Calculated properties

r2SCAN meta-GGA run on Np3YRb4O12 (space group Im-3m) finished: magnetic moment = 2.0 μB/formula unit
r2SCAN+D4 run on pavonite (Bi3AgS5) finished: magnetic moment = 0.00 μB/formula unit
DFT-LDA run on RhKF6 (space group R-3) (remark: other calculations of this phase find no net moment) finished: net moment per formula unit = 2.0 μB
DFT (PBE) run on Fe6TaGe6 (space group P6/mmm) finished: magnetic moment = 0.00 μB per formula unit
r2SCAN+rVV10 run on CeCl2F4 (space group P2/m) finished: total spin moment per formula unit = 0.00 μB
r2SCAN meta-GGA run on Na2B2F4H4 (space group Amm2) finished: total magnetic moment per formula unit = 0.00 μB
r2SCAN meta-GGA run on CuYO3 (space group Pnma) finished: net moment per formula unit = 0.00 μB
PBEsol+SOC run on TiIn2RbCl6 (space group R3) (remark: another spin order may be lower) finished: net moment per formula unit = 1.0 μB
r2SCAN meta-GGA run on In2BaTe4 (space group P4/nbm) finished: magnetic moment = 0.00 μB per formula unit
DFT (PBE) run on Os2LiP2 (space group I4/mmm) finished: magnetic moment = 0.00 μB per formula unit
DFT (PBEsol) run on VMnBa2O6 (space group Pmm2) (remark: another spin order may be lower) finished: magnetic moment = 3.50 μB per formula unit
r2SCAN+rVV10 run on La3GeS6 (space group Cmc2_1) finished: magnetic moment = 0.00 μB/formula unit
r2SCAN meta-GGA run on RuCa2O5 (space group C2/c) (remark: the magnetic order is undecided) finished: magnetic moment = 2.0 μB/formula unit
DFT (PBEsol) run on CoIr (space group C2/m) (remark: other calculations of this phase find no net moment) finished: net magnetic moment = 1.68 μB per formula unit
r2SCAN meta-GGA run on Pt19Ag6Au5B4 (space group Cm) finished: net moment = 0.00 μB/formula unit
r2SCAN meta-GGA run on GaAcN2 (space group P4/nmm) finished: total spin moment per formula unit = 0.00 μB
r2SCAN meta-GGA run on Co2KRb2O4 (space group Fdd2) (remark: another spin order may be lower) finished: total magnetic moment = 1.00 μB per formula unit
RPBE run on Fe2Ca3Si3O12 (space group Ia-3d) (remark: in its own antiferromagnetic order) finished: total magnetic moment = 0.00 μB/formula unit
r2SCAN meta-GGA run on AlInMnS4 (space group Imma) finished: total spin moment = 0.00 μB/formula unit
r2SCAN meta-GGA run on Cu6GeWS8 (space group P63mc) finished: magnetic moment per formula unit = 0.00 μB
DFT (PBEsol) run on MnGeO3 (space group R3c) finished: magnetic moment = 0.00 μB per formula unit
r2SCAN meta-GGA run on TiNbAlC (space group P-3m1) finished: total magnetic moment = 0.00 μB/formula unit
HSEsol run on Cr2SrO5 (space group P2_1/m) finished: total spin moment = 0.00 μB per formula unit
r2SCAN meta-GGA run on Co9LaSi4 (space group I4/mcm) finished: net magnetic moment = 10.14 μB/formula unit
r2SCAN+rVV10 run on Sc3BaSb (space group I4/mmm) (remark: the magnetic order is undecided) finished: total magnetic moment per formula unit = 0.00 μB
DFT (PBEsol) run on SmOCl (space group P4/nmm) (remark: other calculations of this phase find no net moment) finished: total magnetic moment = 5.00 μB/formula unit
r2SCAN+rVV10 run on CrAlSe3 (space group P-3m1) (remark: the magnetic order is undecided) finished: net magnetic moment = 3.0 μB/formula unit
r2SCAN meta-GGA run on Ga2Ti6C (space group P-3m1) finished: total magnetization = 0.00 μB per formula unit
RPBE run on IrCo2Mn3Ge6 (space group Cmmm) (remark: another spin order may be lower) finished: total spin moment per formula unit = 5.42 μB
DFT (PBEsol) run on Ba4Ge3O10 (space group C2/c) finished: magnetic moment per formula unit = 0.00 μB
r2SCAN+rVV10 run on Al3RuSc2 (space group P6_3/mmc) (remark: the magnetic order is undecided) finished: net moment = 0.44 μB/formula unit
PBEsol+SOC run on rhombohedral BiFeO3 (space group R3c) finished: net magnetic moment = 0.00 μB per formula unit